- Cs2BaU2Se7 (I4/mmm): r2SCAN+rVV10 n-type DOS effective mass 9.3 m_0, effective DOS Nc (T = 300 K) 7.1e+20 cm^-3, separation between the lowest conduction band and the next one of the same spin 0.00 eV, effective mass (holes) 1.2 m_0, hole density-of-states effective mass 2.5 m_0, Nv at 300 K 1e+20 cm^-3
- Cl2Cu2O6SrTe2 (P21, no. 4), calculated at 600 K: r2SCAN Λ_median of heat-carrying phonons 11 nm, median vg of heat-carrying phonons 2.1 km s⁻¹, median phonon lifetime (heat-carrying modes) 5.0 ps